Q: What does r²SCAN+SOC give for As1 Au1 Pb1 in P3m1 (remark: doubtful)?
A: The Fermi-surface average of vF is 9.305 10⁵ m/s.

Task: estimate the HSE06 hybrid DFT result for Sn1 Ti3 in Pm-3m (+1% uniaxial deformation along [111]) (remark: doubtful).
Answer: Fermi-surface average of vF 2.225 10⁵ m/s

Task: estimate the r2SCAN meta-GGA result for Ag1 In2 Pt1 in P4/mmm (remark: doubtful).
Answer: Fermi-surface average of vF 10.81 10⁵ m/s

Task: estimate the v2-sregTM result for MgMoRh2 in P4/mmm (remark: doubtful).
Answer: Fermi-surface average of vF 4.920 10⁵ m/s

Task: estimate the r2SCAN meta-GGA result for B2 ScAs (remark: doubtful).
Answer: Fermi-surface average of vF 3.116 10⁵ m/s

Task: estimate the HSE06 hybrid DFT result for Nb2IrCu in P4/mmm (remark: doubtful).
Answer: Fermi-surface average of vF 4.989 10⁵ m/s

Task: estimate the HSE06 hybrid DFT result for Cu2 Sb1 Te1 in P-6m2 (remark: doubtful).
Answer: Fermi-surface average of vF 8.985 10⁵ m/s

Q: What does LAK give for Ni2 Ru1 W1 in P4/mmm (remark: doubtful)?
A: The Fermi-surface average of vF is 2.739 10⁵ m/s.

Q: What does LAK give for L12 Ni3Mn (remark: doubtful)?
A: The Fermi-surface average of vF is 4.496 10⁵ m/s.

Task: estimate the DFT-LDA result for La2ScCu in P4mm.
Answer: Fermi-surface average of vF 2.842 10⁵ m/s

Q: What does DFT-LDA give for VHg in P21/m?
A: The Fermi-surface average of vF is 2.710 10⁵ m/s.

Q: What does SG4 give for L12 Pt3Ag (remark: doubtful)?
A: The Fermi-surface average of vF is 4.050 10⁵ m/s.